{"compound": "CsCoS2", "space_group": "Immm", "method": "r²SCAN", "volume of the conventional unit cell [Å³]": 460.6, "number of atoms in the cell": 16}